- CoCl₃ in P-31m, atomically thin sheet, 4 monolayers: MGGAC valence band maximum below the vacuum level 7.81 eV
- MoNi₄Pd₃ in I4/mmm: r²SCAN volume-normalized absorption cross section of a small nanosphere in water (400–700 nm) 10 μm²/μm³, volume-normalized absorption cross section of a small nanosphere in water (700–1350 nm) 2.6 μm²/μm³
- TaFeNiRh in Pmmm: r²SCAN Fermi-level density of states 0.34 per eV per atom
- Ba₃CuRu₂O₉ in P2₁/m: r²SCAN Ba 5p PDOS per atom integrated over occupied states 5.9, occupied Ba 5p band centre relative to the VBM -11.21 eV, Cu 3d PDOS per atom integrated over occupied states 9.2, occupied Cu 3d band centre relative to the VBM -2.20 eV, Ru 4d PDOS per atom integrated over occupied states 5.7, occupied Ru 4d band centre relative to the VBM -4.13 eV
- PuRu2Si2 in Fmmm, +3.6% biaxial strain in the (001) plane: MVS (remark: not the ground state) magnetization M 0.00 Bohr magnetons per atom
- CaZn3Al in I4mm: r²SCAN elastic shear modulus 26.5 GPa, modulus of elasticity in tension 69.5 GPa, negative ratio of transverse to axial strain 0.31, crystallographic density D_x 4.59 g/cm^3, inverse volume compressibility 61.6 GPa, universal elastic anisotropy index 0.30
- La₃Cu₂Au in P-3m1: r²SCAN elastic shear modulus 20.1 GPa, modulus of elasticity in tension 54.4 GPa, negative ratio of transverse to axial strain 0.35, crystallographic density D_x 8.09 g/cm^3, inverse volume compressibility 60.7 GPa, universal elastic anisotropy index 0.04
- Ba₃AuIn₃Ge₂ in P-62m: r²SCAN plasma energy 2.43 eV, √⟨v_F²⟩ 4.37 ×10⁵ m/s, product of electrical resistivity ρ and carrier mean free path λ 41.7 ×10⁻¹⁶ Ω m², smallest intraband plasma frequency 2.10 eV, maximum Drude plasma frequency 2.99 eV, resistivity–mean free path product along the best axis 30.0 ×10⁻¹⁶ Ω m²
- Re₃Ga in Fm-3m: PET-OMat-S (machine-learned potential) G_VRH 47.36 GPa, VRH Young's modulus 134.6 GPa, c11 309.3 GPa, c12 274.8 GPa, c44 90.42 GPa, ν_VRH 0.422
- Fe₃Co₂Rh in P-3m1, double counting: fixed, kelvin: 600: r²SCAN+DMFT at 600 K with a fixed double counting DMFT magnetic-ion character of the band-edge states (lesser of the two edge values, 0 if there is no gap or a broad band defines it) 0.00 %
- Rb₂CAs₂ in C2/m: PET-OMat-S (machine-learned potential) volume 37.2 A^3/atom
- ZnAlPS in R3m: r²SCAN magnetization M 0.00 Bohr magnetons per atom
- LiNpSe₂ in R-3m: r²SCAN shifted to the HSE06 gap long-wavelength refractive index 2.71, electronic dielectric constant 7.34, refractive index at 589 nm 3.03, birefringence Δn at long wavelengths 0.555, optical birefringence at 589 nm 1.071, optical absorption edge at 1 μm⁻¹ (direct transitions only) 1.53 eV
- Ti₃Nb₂B₆ in Cmmm: r²SCAN elastic shear modulus 213 GPa, modulus of elasticity in tension 497 GPa, negative ratio of transverse to axial strain 0.17, crystallographic density D_x 5.77 g/cm^3, inverse volume compressibility 248 GPa, universal elastic anisotropy index 0.09
- La₄Si₃ in I-43d: r²SCAN elastic stiffness constant C11 102 GPa, elastic stiffness constant C12 26.5 GPa, elastic stiffness constant C44 27.0 GPa
- NaBi2PaS6 in R3: r²SCAN+rVV10 shifted to the HSE06 gap long-wavelength refractive index 2.82, electronic dielectric constant 7.94, refractive index at 589 nm 3.16, birefringence Δn at long wavelengths 0.045, optical birefringence at 589 nm 0.048, optical absorption edge at 1 μm⁻¹ (direct transitions only) 2.66 eV
- TiVS₂ in P-31m: RPA@r²SCAN formation energy from the elements -1.35 eV per atom
- MgTiN₂ in R-3m: r²SCAN+D3(BJ) formation energy from the elements -1.64 eV per atom
- LaₓSc₁₋ₓVO₄ (x = 0.375) in I4₁/amd, randomly mixed alloy: r²SCAN formation energy from the elements -3.16 eV per atom
- SrFe₂Ge₂ in C2/m: r²SCAN+DMFT at 600 K with a fixed double counting DMFT magnetic-ion character of the band-edge states (lesser of the two edge values, 0 if there is no gap or a broad band defines it) 0.00 %, average long-lived magnetic moment of the Fe atoms from DMFT 1.37 Bohr magnetons
- Zr₂AgZn in P4mm: r²SCAN mean Bader charge on silver atoms -0.76 e, mean Bader charge on zinc atoms -0.37 e
- Pb(111) on Si-terminated X1 oxyorthosilicate-type La₂SiO₅(010): r²SCAN+rVV10 (remark: this method failed a lab check: a work of adhesion's change between two substrates) ideal work of separation 0.440 J m⁻², work of adhesion (limited to the metal's work of cohesion) 0.442 J m⁻², contact angle 92.9 degrees
- In24CrAs7Te24 in Cm: r²SCAN+rVV10 site magnetic moment (max.) 3.70 Bohr magnetons, saturation magnetic polarisation J_s 0.00 T, energy of the lowest non-ferromagnetic order relative to the ferromagnetic state -10 meV per magnetic atom
- UV₂O₈ in Pnma: r²SCAN shifted to the HSE06 gap refractive index n_a at 589 nm 1.99, b-axis refractive index at 589 nm 2.10, refractive index for 589 nm light polarised parallel to the c-axis 2.06
- CeBS₃ in Pna2₁, at T = 300 K: r²SCAN κ_L along a in a single 100 nm grain 0.78 W m-1 K-1, phonon thermal conductivity in the b direction inside one 100 nm grain 0.94 W m-1 K-1, phonon thermal conductivity in the c direction inside one 100 nm grain 1.4 W m-1 K-1
- Sr₂Ir₃AuSn₄ in P-4m2: r²SCAN average QTAIM atomic volume of Sr 18.9 Å³, average QTAIM atomic volume of Ir 27.7 Å³, average QTAIM atomic volume of Au 25.0 Å³, average QTAIM atomic volume of Sn 21.0 Å³
- Pb₃GeO₆ in R-3: AM05 formation energy from the elements -1.07 eV per atom
- GaZr₃N₂ in P6₃/mmc: r²SCAN average QTAIM atomic volume of Ga 23.2 Å³, average QTAIM atomic volume of Zr 13.4 Å³, average QTAIM atomic volume of N 12.5 Å³
- Pd3P2S8 in P-3m1, interstitial H: r²SCAN+rVV10 with HSE06 band edges (remark: further charges may be stable) (+1/−1) thermodynamic transition level above the valence band edge 1.79 eV, (+1/−1) thermodynamic transition level below the conduction band edge 0.80 eV
- Rb₂HgSnTe₄ in I-42m: PET-OMAD-S (machine-learned potential) formation energy from the elements -0.56 eV per atom
- GdCdTiSbO₇ in Imma, antimony-121 Mössbauer spectra: r²SCAN isomer shift at Sb nuclei (InSb standard) 8.39 mm/s, eQV_zz(Sb) -3.29 mm/s, Sb-site V_zz 7.50 ×10²¹ V/m², asymmetry parameter η of the Sb EFG tensor 0.56
- Ni3Bi in Pm-3m: r²SCAN calculated E_g 0.00 eV